Calculated properties

Ca₂C (Pnma, orthorhombic) was studied in r²SCAN, where its unit cell volume (12 atoms) equals 228.6 Å³. AlSn₂NbO₆ (R3, rhombohedral) was studied in r2SCANh, where its unit cell volume (hexagonal axes) equals 484.2 Å³ and its number of atoms in the cell equals 30.